[DFT (r2SCAN)] Cd₂Ba (space group Imma, #74): cell volume V = 382.1 Å³, number of atoms in the cell = 12
[MACE-MPA-0+D3(BJ) (machine-learned potential)] AuCs₄I₂Cl (space group P2/m, #10): cell volume V = 391.3 Å³, number of formula units Z = 1
[r2SCANh] W3PoTe12O48 (space group P-1): cell volume V = 749.4 Å³, number of formula units Z = 1
[r2SCAN+U] Ni₄B₂S₆O₂₅ (space group P3̄, #147): cell volume V (37 atoms) = 408.1 Å³, volume per atom = 11.03 Å³
[MACE-MPA-0 (machine-learned potential)] Cu₂Pb₃SrO₆ (space group C2, #5): cell volume V = 370.5 Å³, number of atoms in the cell = 24
[DFT (LDA)] PbGeSn₂S₃Se (space group Pm, #6): cell volume V (8 atoms) = 187.1 Å³
[hybrid DFT (HSE06)] NiCa₂O₃F (space group P4/nmm, #129): cell volume V = 165.8 Å³, number of formula units Z = 2
[hybrid DFT (HSE06)] Pt₃NiRh₄Ge₄ (space group P4̄3m, #215): cell volume V (Z = 1) = 184.3 Å³
[DFT (r2SCAN)] TiNi2Al (space group Fm-3m): cell volume V = 199.9 Å³, number of atoms in the cell = 16
[SevenNet-l3i5 (machine-learned potential)] scheelite-type KTcO4 (space group I41/a): cell volume V (24 atoms) = 440.0 Å³
[DFT (r2SCAN)] TaTi2CN2 (space group Cm): cell volume V = 124.9 Å³, number of formula units Z = 2
[r2SCAN+rVV10] Bi₂PoS₂ (space group P2₁/c, #14): cell volume V (Z = 4) = 596.2 Å³
[rMS-RPBEl] GaPt₂CaSi (space group I4mm, #107): cell volume V = 180.0 Å³, number of formula units Z = 2, volume per atom = 18.00 Å³
[optPBE-vdW] Ni₂Pt₄RuIrMo₈ (space group Imm2, #44): cell volume V (Z = 2) = 479.6 Å³
[DFT-PBEsol] B2 CoAl: cell volume V (Z = 1) = 22.66 Å³
[PET-OMat-S+D3(BJ) (machine-learned potential)] La₂Na₂SbCl₅ (space group I4/mmm, #139): cell volume V (Z = 2) = 667.4 Å³, volume per atom = 33.37 Å³
[r2SCAN+D3(BJ)] orthorhombic perovskite strontium zirconium trioxide (space group Pnma, #62): cell volume V = 275.3 Å³, number of formula units Z = 4
[DFT (r2SCAN)] HoSb₂O₄Cl (space group P4/mmm, #123): cell volume V = 124.4 Å³, number of atoms in the cell = 8
[DFT (r2SCAN)] ZrTiMoLi (space group F-43m): cell volume V (16 atoms) = 271.4 Å³
[rev-vdW-DF2] ruthenium monoboride (RuB) (space group I4₁md, #109): cell volume V (8 atoms) = 81.70 Å³
[DFT (r2SCAN)] In₂BaO₄ (space group Fd3̄m, #227): cell volume V = 899.8 Å³, number of formula units Z = 8
[r2SCAN+rVV10] Ca2TeCl2 (space group P-3m1): cell volume V (Z = 1) = 138.8 Å³
[PET-OMAD-S (machine-learned potential)] KNaSrCaBr6 (space group R3): cell volume V (hexagonal axes) = 1020 Å³, number of atoms in the cell = 30
[DFT (r2SCAN)] MgSr (space group Pm-3m): cell volume V = 73.92 Å³, number of formula units Z = 1, volume per atom = 36.96 Å³
[r2SCAN+SOC] Mg3RhCu2 (space group P4/mmm): cell volume V (6 atoms) = 90.26 Å³
[DFT (r2SCAN)] AuGeN (space group P2₁/m, #11): cell volume V = 1171 Å³, number of formula units Z = 26, volume per atom = 15.01 Å³
[r2SCAN+rVV10] AgCsTe (space group C2/m, #12): cell volume V = 450.1 Å³, number of formula units Z = 4
[SevenNet-0 (machine-learned potential)] Ba3CaTi4O12 (space group Im-3m): cell volume V = 511.8 Å³, number of formula units Z = 2
[r2SCAN+rVV10] cadmium oxyorthosilicate (Cd₃SiO₅) (space group P4/nmm, #129): cell volume V = 230.4 Å³, number of formula units Z = 2
[r2SCAN+U] SnPuNaCl₆ (space group P3̄1c, #163): cell volume V (18 atoms) = 524.3 Å³, volume per atom = 29.13 Å³
[DFT-PBE] Co₂GeSi (space group P2₁, #4): cell volume V = 93.22 Å³, number of formula units Z = 2
[r2SCAN+D3(BJ)] CdCa₂I₆ (space group C2/m, #12): cell volume V (18 atoms) = 703.9 Å³